Within r²SCAN, tetragonal CsK2CoO2 [I4/mmm] is found to have an effective mass of electrons of 0.69 m_e.
monoclinic Mg2Cu2SbAs [Pm] was studied in r²SCAN, where its per-atom electron population of the occupied Cu(3d) states equals 9.8, its barycentre of the filled part of the Cu 3d band referenced to the Fermi energy equals -4.07 eV, its per-atom electron population of the occupied Sb(5s) states equals 1.7, its barycentre of the filled part of the Sb 5s band referenced to the Fermi energy equals -10.37 eV, its per-atom electron population of the occupied Sb(5p) states equals 4.5 and its barycentre of the filled part of the Sb 5p band referenced to the Fermi energy equals -3.79 eV.
Within r²SCAN, Ca5AuZn2 [I4/mcm] is found to have a DOS at the Fermi level of 0.81 per eV per atom.
Within r2SCAN with HSE06 band edges, F incorporated on the O sublattice in monoclinic CaV2O6 [C2/m] (site 4i at 0.09 0 0.73, in the growth that favours it most) is found to have a defect formation energy ΔHD,q (q = +1, EF = EV) of -2.14 eV, a defect formation energy ΔHD,q (q = 0, EF = EV) of 0.49 eV and a defect formation energy ΔHD,q (q = -1, EF = EV) of 4.93 eV.
W(110) bonded to AlN(10−10) was studied in r2SCAN+rVV10 with HSE06 band edges, where its ΦBn equals 2.71 eV.
Within r²SCAN, Pb in contact with InGaP2(110) is found to have a specific interface energy γi of 0.61 J/m2.
Within r²SCAN, La2Rh4Sn3Ge [P-4m2] is found to have a Re(ε) at 633 nm of -0.03 and an ε″(633 nm) of 13.
Within HSE, tetragonal CuHg2AlTe4 [I-4] is found to have a magnetic moment per atom of 0.00 Bohr magnetons per atom.
Within rMS-RPBEl, HgGe2SnS4 [Cmmm] is found to have a density of states within about 0.2 eV of the Fermi energy of 0.154 states/eV per atom.
NaLa2RuO6 [P21/c] was studied in HSE, where its computed bandgap equals 2.73 eV.
orthorhombic Zr2MgN [Cmcm] was studied in r²SCAN, where its density of states within about 0.2 eV of the Fermi energy equals 0.481 states/eV per atom, its G_Hill equals 72.03 GPa, its isotropic Young's modulus in the Voigt–Reuss–Hill (VRH) scheme equals 176.6 GPa, its Poisson's ratio (Voigt–Reuss–Hill average) equals 0.226, its aggregate compressional wave velocity VP equals 6.237 km s⁻¹ and its polycrystalline transverse sound velocity equals 3.712 km s⁻¹.
Within r2SCAN+rVV10, monoclinic Na3Pr2TmSe6 [C2/m] is found to have a mh at 2° to the (001) plane normal of 0.93 m_e and a hole effective mass perpendicular to that direction of 1.2 m_e.
triclinic Ti3V10O16 [P1] was studied in r2SCAN+U (remark: the magnetic order is undecided), where its largest atom-resolved magnetic moment equals 2.18 Bohr magnetons and its saturation magnetization equals 0.00 T.
tetragonal Nb2RuAu [I4/mmm] was studied in r²SCAN, where its imaginary dielectric function ε2 (interband only) at 3 eV equals 20 and its imaginary dielectric function ε2 (interband only) at 5 eV equals 11.
Within r2SCAN+rVV10 and r2SCAN, tetragonal Ag3CuIn4Te8 [P-4] is found to have a maximum squared thickness-shear coupling factor of 0.3 %, a maximum e31,f of a clamped film of 0.09 C/m2 and an energy harvesting figure of merit in the optimum orientation of 0.07 GPa.
Antisite Tb on the Cu sublattice in cubic Tb3Cu3Sb4 [I-43d] (in the growth that favours it most) was studied in r2SCAN with HSE06 band edges (remark: further charges may be stable), where its formation energy with the Fermi level at midgap equals 5.67 eV.
a HfTe2(0001)/HfSiO4(100) junction was studied in r2SCAN+rVV10, where its minimum distance across the interface d_min equals 3.21 Å and its interface dipole potential step ΔV equals -0.0511 eV.
rhombohedral TiTa3O6 [R-3] was studied in r2SCAN+U, where its vibrational contribution to the free energy at 50 K equals 66 meV atom⁻¹, its vibrational contribution to the free energy at 100 K equals 65 meV atom⁻¹, its vibrational contribution to the free energy at 200 K equals 56 meV atom⁻¹, its vibrational contribution to the free energy at 298 K equals 41 meV atom⁻¹, its vibrational contribution to the free energy at 600 K equals -43 meV atom⁻¹ and its vibrational contribution to the free energy at 1000 K equals -210 meV atom⁻¹.
Within r²SCAN, Y5ScAu6 [Immm] is found to have a per-atom electron population of the occupied Y(4d) states of 2.2, a barycentre of the filled part of the Y 4d band referenced to the Fermi energy of -2.62 eV, a per-atom electron population of the occupied Sc(3d) states of 1.8, a barycentre of the filled part of the Sc 3d band referenced to the Fermi energy of -2.31 eV, a per-atom electron population of the occupied Au(5d) states of 9.6 and a barycentre of the filled part of the Au 5d band referenced to the Fermi energy of -5.06 eV.
Within r2SCAN with HSE06 band edges, Se incorporated on the O sublattice in monoclinic HfO2 (site 4e at 0.43 0.17 0.66, in the growth that favours it most) (remark: further charges may be stable) is found to have a defect formation energy ΔHD,q (q = +4, EF = EV) of -3.97 eV, a defect formation energy ΔHD,q (q = +3, EF = EV) of -2.30 eV, a defect formation energy ΔHD,q (q = +2, EF = EV) of -1.05 eV, a defect formation energy ΔHD,q (q = +1, EF = EV) of 1.33 eV, a defect formation energy ΔHD,q (q = 0, EF = EV) of 3.29 eV and a defect formation energy ΔHD,q (q = -1, EF = EV) of 8.96 eV.
monoclinic LiCaMgSiN3 (11-1) [C2/m] (CaN-terminated, with LiMg beneath) was studied in r²SCAN, where its Δz of surface N (positive away from the slab center) equals -0.02 Å and its Δz of surface Ca (positive away from the slab center) equals 0.09 Å.
Within r²SCAN, orthorhombic Y2Ni3B6 [Cmmm] is found to have a driving force (−ΔE) for reaction with solid copper of 0.00 eV per Cu atom and a relative mass increase Δm/m0 for the first Cu uptake step of 0.0 %.
Antisite Mo on the Bi sublattice in monoclinic Bi10Mo3O24 [C2] (site 4c at 0.24 0.48 0.81) was studied in r2SCAN with HSE06 band edges (remark: From another starting structure this defect rearranged the whole cell, so a lower form exists, its energies are upper limits, and its levels may be wrong), where its ε(3+/2+) − Ev equals 2.60 eV, its Ec − ε(3+/2+) equals 1.22 eV, its ε(2+/0) − Ev equals 2.80 eV, its Ec − ε(2+/0) equals 1.01 eV, its ε(0/-) − Ev equals 3.21 eV and its Ec − ε(0/-) equals 0.61 eV.
Nb4WSi3 [I4/mcm] was studied in r²SCAN, where its ρ × λ (worst axis) equals 21.0 ×10⁻¹⁶ Ω m².
Within HSE, monoclinic RbCr3O8 [C2/m] is found to have a formation energy from the elements of -1.77 eV/atom.
Within r²SCAN, cubic Sc2Pt6B [Fm-3m] (remark: doubtful) is found to have a density of states within about 0.2 eV of the Fermi energy of 0.672 states/eV per atom.
cubic Pd2AuBi (100) [Fm-3m] (terminated by a half layer of AuBi, with 2 Pd beneath) was studied in r²SCAN, where its directionally averaged tensile surface stress equals 0.5 N/m.
Within r2SCAN+rVV10, a Ta2Si(112)/Au(111) junction is found to have a work of separation per unit area of 3.32 J/m2, a minimum distance across the interface d_min of 2.45 Å and a contact potential across the interface of -1.10 eV.
Within GGA-PBEsol, S substituting for O in Rb2IrO2F4 [C2/m] (1 in 8) is found to have a density of states within about 0.4 eV of the Fermi energy of 0.377 states/eV per atom, a spin polarization P close to the Fermi level of 56.48 %, a cell spin magnetic moment of 4 Bohr magnetons and a largest single-site spin moment (m_max) of 0.343 Bohr magnetons.
Within r2SCAN with HSE06 band edges, La incorporated on the Ca sublattice in rock-salt CaS [Fm-3m] (in the growth that favours it most) is found to have a defect formation energy ΔHD,q (q = +1, EF = EV) of -2.52 eV and a defect formation energy ΔHD,q (q = 0, EF = EV) of 0.84 eV.
rock-salt YS [Fm-3m] was studied in r²SCAN, where its Y 4d partial density of states at the Fermi level per eV per Y atom equals 0.74 and its S 3p partial density of states at the Fermi level per eV per S atom equals 0.078.
AgAuSe4 [P2/c] (at 300 K) was studied in r²SCAN, where its median vg of heat-carrying phonons along the direction of lowest κ equals 1.0 km s⁻¹ and its median relaxation time of heat-carrying phonons along the lowest-κ direction equals 23 ps.